DFT results

[GFN1-xTB (tight binding)] AlIn₂P₂As [I4̄m2]: volume of the conventional unit cell (12 atoms) = 297.2 Å³
[HSE06] La6GdSe8 [Fm-3m]: cell volume (Z = 4) = 1774 Å³
[r²SCAN] In₅Rh₂ [C2/m]: unit cell volume = 284.6 Å³, number of formula units Z = 2
[r²SCAN] AlRu₄Hf₆Y [P4/mmm]: cell volume V (12 atoms) = 226.1 Å³, volume per atom = 18.84 Å³
[r²SCAN] PtCr₂WC [P4/mmm]: volume of the unit cell = 63.39 Å³, number of formula units Z = 1
[PET-MAD-S 1.6 (machine-learned potential)] ZrSiO4 [P63mc]: unit-cell volume (Z = 2) = 278.2 Å³
[r2SCAN+rVV10] SnBaTe₂F [P4/nmm]: conventional cell volume (10 atoms) = 291.0 Å³
[r²SCAN] HfCa₄O₆ [R3̄c]: volume of the unit cell (hexagonal axes) = 899.6 Å³, number of atoms in the cell = 66